Calculated properties

Ni2AuAgPb4 (P2/m); PBEsol; cell volume V (8 atoms) 169.8 Å³
HgHSO4 (P21/c); HSE06+D3; cell volume 396.8 Å³; number of atoms in the cell 28
Sr10Mg5W4MoO30 (P-1); r2SCAN; cell volume 617.5 Å³; number of formula units Z 1; volume per atom 12.35 Å³
NaTlCdTe2 (C2/m); r2SCAN; unit cell volume 681.3 Å³; number of formula units Z 4